Simulation summary

Rb3K11Br14 (space group Imm2) by r2SCAN+rVV10 => net magnetisation per formula unit 0.00 Bohr magnetons
Ag2CdGeSeS3 (space group Cm) by r2SCAN+rVV10 => net magnetisation per formula unit 0.00 Bohr magnetons
MgNiGe2O6 (space group C2/c) by r2SCAN+U => net magnetisation per formula unit 0.00 Bohr magnetons
NaBiP2S6 (space group R3) by r2SCAN+rVV10 => net magnetisation per formula unit 0.00 Bohr magnetons
CoCr4Te8 (space group P-3m1) by r2SCANh (remark: the magnetic order is undecided) => net magnetisation per formula unit 11.33 Bohr magnetons
CrCoFe6Pt2Ni6 (space group Cm) by PBEsol (remark: doubtful; another spin order may be lower) => net magnetisation per formula unit 17.43 Bohr magnetons
V7O12 (space group R-3) by r²SCAN => net magnetisation per formula unit 11.00 Bohr magnetons
Rh2Al (space group Pnma) by r²SCAN => net magnetisation per formula unit 0.00 Bohr magnetons
NaNi(NO3)2 (space group R-3) by r2SCAN+U => net magnetisation per formula unit 1.0 Bohr magnetons
Ga2Se5 (space group C2) by r2SCANh => net magnetisation per formula unit 0.00 Bohr magnetons
Cr3Fe2Co2 (space group Cm) by r²SCAN (remark: another spin order may be lower) => net magnetisation per formula unit 8.56 Bohr magnetons
InAlSeS (space group Ima2) by r²SCAN => net magnetisation per formula unit 0.00 Bohr magnetons
silver indium sulfide (AgInS2) (space group P3m1) by r²SCAN => net magnetisation per formula unit 0.00 Bohr magnetons
Mn4CBr4 (space group I-4) by r2SCAN+rVV10 => net magnetisation per formula unit 0.00 Bohr magnetons
NbCo5PtAl (space group Amm2) by r²SCAN (remark: another spin order may be lower) => net magnetisation per formula unit 6.04 Bohr magnetons
Y2GeTe4 (space group C2/m) by r2SCAN+rVV10 => net magnetisation per formula unit 0.00 Bohr magnetons
MoV3O8 (space group C2/m) by r²SCAN (remark: another spin order may be lower) => net magnetisation per formula unit 5.00 Bohr magnetons
LiNiPt2Sn2 (space group Cmmm) by r²SCAN => net magnetisation per formula unit 0.00 Bohr magnetons
KMnO2 (space group I-42d) by LDA => net magnetisation per formula unit 0.00 Bohr magnetons
W4Mn3 (space group R-3m) by r2SCAN+rVV10 (remark: another spin order may be lower) => net magnetisation per formula unit 7.08 Bohr magnetons
Na2RaSb2 (space group I4/mmm) by r2SCAN+rVV10 => net magnetisation per formula unit 0.00 Bohr magnetons
YIn2Sn (space group P4/mmm) by r2SCAN+rVV10 => net magnetisation per formula unit 0.00 Bohr magnetons
RbZn2GaSe3S (space group C2/c) by r²SCAN => net magnetisation per formula unit 0.00 Bohr magnetons
SmBi2O4Cl (space group P4/mmm) by PBEsol (remark: other calculations of this phase find no net moment) => net magnetisation per formula unit 5.00 Bohr magnetons
Fr3Ra2SbBr4 (space group R-3m) by r2SCAN+rVV10 => net magnetisation per formula unit 0.00 Bohr magnetons
CaMnGe (space group Pnma) by r²SCAN => net magnetisation per formula unit 0.00 Bohr magnetons
LiNbIrIn (space group F-43m) by r²SCAN => net magnetisation per formula unit 0.00 Bohr magnetons
Li2UN2 (space group P-3m1) by HSEsol (remark: other calculations of this phase find no net moment) => net magnetisation per formula unit 2.0 Bohr magnetons
Nowotny chimney-ladder Mn15Si26 by PBE => net magnetisation per formula unit 0.51 Bohr magnetons
Cr2PAs (space group Pmn21) by PBEsol (remark: another spin order may be lower) => net magnetisation per formula unit 0.54 Bohr magnetons
Y2ScN3 (space group Immm) by HSE06 => net magnetisation per formula unit 0.00 Bohr magnetons
Tl2Cr3S6 (space group C2/m) by r²SCAN => net magnetisation per formula unit 8.26 Bohr magnetons